crystal & symmetry & system & theory & remark & result \\
\hline
Ca6GaN5 & P63/mcm & N_i defect & r2SCAN with HSE06 band edges & further charges may be stable & charge-state transition level (+2/+3) under the CBM 1.60 eV; charge-state transition level (+1/+2) referenced to the VBM 0.38 eV; charge-state transition level (+1/+2) under the CBM 1.25 eV; charge-state transition level (0/+1) referenced to the VBM 1.52 eV; charge-state transition level (0/+1) under the CBM 0.11 eV \\
luzonite-type InGa3N4 & - & N_i defect & r2SCAN with HSE06 band edges & further charges may be stable & charge-state transition level (+2/+3) under the CBM 2.10 eV; charge-state transition level (+1/+2) referenced to the VBM 0.71 eV; charge-state transition level (+1/+2) under the CBM 1.44 eV; charge-state transition level (0/+1) referenced to the VBM 1.66 eV; charge-state transition level (0/+1) under the CBM 0.49 eV \\
anatase TiO2 & - & F_O defect & HSE06 & further charges may be stable & charge-state transition level (0/+1) under the CBM 0.00 eV \\
SrSn3S4 & Pm & Gd_Sn defect, 1a site at (0.21, 0, 0.51) & r2SCAN+rVV10 with HSE06 band edges & further charges may be stable; 4f levels left out & charge-state transition level (0/+1) under the CBM 0.00 eV \\